Simulation summary

According to DFT (PBEsol), Zr$_{18}$O$_4$N$_{17}$ (C2/m, monoclinic) has a volume of the unit cell (78 atoms) of 928.2 Å³.
According to r2SCAN meta-GGA, SrTa$_6$O$_{16}$ (Amm2, orthorhombic) has a unit cell volume of 592.5 Å³ and a number of formula units Z of 2.
At the r²SCAN+rVV10 level, ordered ZnSe$_{0.75}$S$_{0.25}$ (Pmm2, orthorhombic) shows a cell volume V (8 atoms) of 173.0 Å³ and a volume per atom of 21.62 Å³.
According to rev-vdW-DF2, hexagonal gallium telluride (P6$_3$/mmc, hexagonal) has a volume of the conventional unit cell of 246.1 Å³ and a number of formula units Z of 4.
At the r2SCAN meta-GGA level, Mn2AlPN4 (I-4) shows a unit cell volume (16 atoms) of 171.2 Å³ and a volume per atom of 10.70 Å³.
At the optB86b-vdW level, SrMg4Sb2Te2 (P-3m1) shows a unit cell volume of 256.9 Å³, a number of formula units Z of 1 and a volume per atom of 28.54 Å³.
According to PET-OMAD-S (machine-learned potential), B$_3$N$_2$P (I-4m2, tetragonal) has a volume of the conventional unit cell of 90.84 Å³ and a number of formula units Z of 2.
At the DFT (PBEsol) level, B1 indium nitride shows a unit-cell volume of 99.92 Å³ and a number of formula units Z of 4.
At the DFT (PBE) level, SmCrO3 (R-3c) shows a conventional cell volume (hexagonal axes, 30 atoms) of 341.4 Å³.
At the r2SCAN meta-GGA level, LiNdO$_2$ (P3m1, trigonal) shows a unit cell volume of 59.32 Å³, a number of atoms in the cell of 4 and a volume per atom of 14.83 Å³.
According to r²SCAN+rVV10, NiAs-type beryllium telluride (P6$_3$/mmc, hexagonal) has a unit cell volume (Z = 2) of 76.80 Å³.
At the MACE-MPA-0 (machine-learned potential) level, Hg$_5$MnSe$_2$Te$_4$ (P3m1, trigonal) (remark: not the ground state) shows a unit-cell volume (12 atoms) of 412.9 Å³.
At the PET-OMAD-S (machine-learned potential) level, TaZrN (P4/nmm) shows a unit cell volume (Z = 2) of 87.22 Å³.
According to MACE-MPA-0 (machine-learned potential), Mg$_2$CdZn$_2$CuO$_6$ (Cm, monoclinic) has a cell volume of 310.5 Å³ and a number of formula units Z of 2.
At the HSE06 hybrid DFT level, FrNaH$_2$ (P4/nmm, tetragonal) shows a unit cell volume (8 atoms) of 189.1 Å³.
At the r2SCAN meta-GGA level, Ag3In2 (P-3m1) shows a cell volume (Z = 1) of 105.6 Å³.
At the r2SCAN meta-GGA level, TiMo$_3$N$_4$ (P-3m1, trigonal) shows a cell volume V of 79.12 Å³ and a number of atoms in the cell of 8.
According to rev-vdW-DF2, Ge2BiSb3Se8 (Cm) has a volume of the conventional unit cell (Z = 2) of 736.6 Å³.
According to r²SCAN+rVV10, LiAlSnSe$_4$ (I-4, tetragonal) has a volume of the unit cell (14 atoms) of 365.0 Å³.
At the rev-vdW-DF2 level, orthorhombic stannous fluoride shows a unit cell volume (12 atoms) of 212.9 Å³.
At the TPSS level, SrScAg2Ga2 (P-3m1) shows a unit cell volume of 132.7 Å³ and a number of atoms in the cell of 6.
According to r²SCAN+rVV10, MgNi6Ge6 (P6/mmm) has a unit cell volume (13 atoms) of 169.8 Å³.
According to PET-OMAD-S (machine-learned potential), AuO (P4$_2$/mmc, tetragonal) has a conventional cell volume of 58.96 Å³ and a number of atoms in the cell of 4.
At the DFT (PBE) level, MnNiP (P-62m) shows a unit cell volume (9 atoms) of 102.8 Å³.
According to revPBE, monoclinic zinc tungstate has a unit cell volume (Z = 2) of 140.7 Å³.
According to DFT (PBEsol), Li$_2$SrPbP$_2$ (P-3m1, trigonal) has a unit cell volume of 124.2 Å³ and a number of atoms in the cell of 6.
At the DFT (PBEsol) level, ZrTiFe$_2$ (P4/mmm, tetragonal) shows a conventional cell volume of 55.33 Å³ and a number of formula units Z of 1.
At the PET-OMat-S (machine-learned potential) level, CaZn$_5$P$_4$ (P-3m1, trigonal) shows a conventional cell volume (Z = 1) of 182.3 Å³ and a volume per atom of 18.23 Å³.
At the DFT (PBEsol) level, RbIn$_2$ (Imma, orthorhombic) shows a volume of the unit cell (12 atoms) of 393.2 Å³ and a volume per atom of 32.77 Å³.
According to optB86b-vdW, Y2Sc4InGaC2 (I4/mmm) has a unit cell volume of 394.5 Å³ and a number of formula units Z of 2.
According to DFT (PBEsol), NbN (niobium nitride) (Fm-3m, cubic) has a conventional cell volume (8 atoms) of 84.02 Å³ and a volume per atom of 10.50 Å³.
At the r2SCAN meta-GGA level, MgLu$_2$IrO$_6$ (R-3, rhombohedral) shows a unit cell volume (hexagonal axes) of 349.7 Å³ and a number of atoms in the cell of 30.